Simulation summary

We ran r2SCAN shifted to the HSE06 gap on Zn4KAs2P in P4/mmm, tetragonal and found that its theoretical blueshift of the absorption onset from the bandgap is 1.21 eV, its absorption threshold for vertical transitions at α = 10 μm⁻¹ is 2.75 eV, its optical absorption coefficient for vertical transitions at a wavelength of 589 nm is 2.7 per μm and its ideal solar cell efficiency η (thickness L = 0.5 μm, direct absorption) is 9.3 %.
We ran AMSET without the carriers' screening of phonons (r2SCAN's bands fitted to HSE06's, with spin-orbit coupling) on Be2SnGeSb4 in I-4 and found that its μn at 900 K from AMSET is 256 cm² V⁻¹ s⁻¹, its n-type Seebeck coefficient S (10¹⁹ cm⁻³, 900 K, AMSET) is -292 μV K⁻¹, its electron mobility μe at 900 K along the second-highest-mobility axis (AMSET) is 318 cm² V⁻¹ s⁻¹, its 1/τ_POP (electrons, pure crystal, 900 K) is 15.9 per ps, its Fröhlich scattering fraction for electrons in the impurity-free crystal at 900 K is 87 % and its electrical conductivity at an electron concentration of 10¹⁹ cm⁻³ and 900 K (AMSET) is 327 S/cm.